Calculated properties

La6CO2N3 [C2/m] | DFT (r2SCAN) | unit cell volume (24 atoms): 444.5 Å³ | volume per atom: 18.52 Å³
Ga3AlPAs3 [P3m1] | r²SCANh | unit cell volume: 176.2 Å³ | number of formula units Z: 1
CaGeAs2 [I-42d] | OFR2 | unit cell volume: 397.4 Å³ | number of formula units Z: 4 | volume per atom: 24.84 Å³
ZrSi3S8 [P2/m] | rVV10 | unit cell volume: 237.8 Å³ | number of formula units Z: 1 | volume per atom: 19.82 Å³
CsMgScSe2S [P2_1/m] | r²SCAN+rVV10 | unit cell volume (Z = 2): 342.5 Å³
Pt2RhAl [P4/mmm] | hybrid DFT (HSE06) | unit cell volume: 56.81 Å³ | number of formula units Z: 1 | volume per atom: 14.20 Å³
Ag4NiIn3 [P2/m] | DFT (PBEsol) | unit cell volume (Z = 1): 143.2 Å³
LiAlSe2 [I-42d] | WC | unit cell volume (16 atoms): 369.9 Å³
Sr3In2SnGe [Imm2] | SevenNet-l3i5 (machine-learned potential) | unit cell volume (14 atoms): 462.4 Å³ | volume per atom: 33.03 Å³
CdPb [P-6m2] | PW91 | unit cell volume (2 atoms): 56.16 Å³
C22H2F10O2S3 [P-1] | SevenNet-l3i5+D3(BJ) (machine-learned potential) | unit cell volume (78 atoms): 993.3 Å³
In2Ga2PAs3 [Pmm2] | PET-OMat-S (machine-learned potential) | unit cell volume (8 atoms): 206.8 Å³